Calculated properties

monoclinic Ga2Al4N3P3 (Cm) by GGA-PBEsol -> unit cell volume 360.2 Å³, number of atoms in the cell 24
Li7Nb7WO24 (R3) by r²SCANh -> unit cell volume (hexagonal axes, 117 atoms) 1343 Å³
monoclinic Au4In3Sb (Cm) by PET-OMat-S (machine-learned potential) -> cell volume V 361.1 Å³, number of atoms in the cell 16, volume per atom 22.57 Å³
TiZr2CrN4 (R3m) by HSE -> unit cell volume (hexagonal axes, 24 atoms) 251.9 Å³
trigonal BaMg2I6 (P-31m) by r²SCAN+rVV10 -> unit cell volume 366.5 Å³, number of atoms in the cell 9
tetragonal Co2AgAl2 (I4/mmm) by GGA-PBEsol -> cell volume V 130.4 Å³, number of formula units Z 2
hexagonal Al2SeS (P-6m2) by PET-MAD-S 1.6+D3(BJ) (machine-learned potential) -> conventional cell volume (8 atoms) 186.4 Å³, volume per atom 23.29 Å³
monoclinic RbKAg4Te3 (C2/m) by r²SCAN+rVV10 -> cell volume V (36 atoms) 1043 Å³
cubic AlTe (Fm-3m) by GGA-PBEsol -> unit cell volume 193.4 Å³, number of formula units Z 4, volume per atom 24.17 Å³
orthorhombic Ti2NbRuAl4 (Pmmm) by GGA-PBEsol -> volume of the conventional unit cell (8 atoms) 122.0 Å³, volume per atom 15.25 Å³
monoclinic C6N4 (P21/c) by LDA -> cell volume (Z = 2) 261.9 Å³
trigonal TiSi5C6 (P3m1) by MS-PBEl -> unit-cell volume (12 atoms) 130.9 Å³
cubic Sn3IrF3 (Im-3) by r²SCAN+rVV10 -> unit-cell volume 1038 Å³, number of atoms in the cell 56
CdZnTe2 (P3m1) by Stillinger-Weber (force field) -> unit cell volume (12 atoms) 372.2 Å³, volume per atom 31.02 Å³
MgNiO2 (Fd-3m) by r²SCAN -> unit cell volume 586.9 Å³, number of formula units Z 16
MgZn2NiO4 (Cmmm) by GGA-PBEsol -> unit cell volume (Z = 2) 150.8 Å³, volume per atom 9.422 Å³
tetragonal BaMnRhP2 (I-4m2) by GGA-PBEsol -> volume of the unit cell (Z = 2) 185.2 Å³
Y3C2 (R-3m) by GGA-PBEsol -> conventional cell volume (hexagonal axes) 309.1 Å³, number of formula units Z 3, volume per atom 20.61 Å³
monoclinic NaLiAl2O4 (P2/m) by r²SCAN -> cell volume V 70.40 Å³, number of formula units Z 1
Al2PBr (Pmn21) by SevenNet-0 (machine-learned potential) -> cell volume V (Z = 2) 217.1 Å³, volume per atom 27.13 Å³
monoclinic Hf3Ta4N7 (C2/m) by GGA-PBEsol -> unit cell volume 305.0 Å³, number of formula units Z 2
VPd7 (I4/mmm) by PET-MAD-S 1.6 (machine-learned potential) -> unit cell volume (Z = 2) 234.2 Å³
21R-SiC (R3m) by r²SCAN -> cell volume (hexagonal axes, Z = 21) 433.6 Å³, volume per atom 10.32 Å³
Sr5SeS3Te (Cm) by GGA-PBEsol -> unit cell volume (20 atoms) 582.5 Å³, volume per atom 29.13 Å³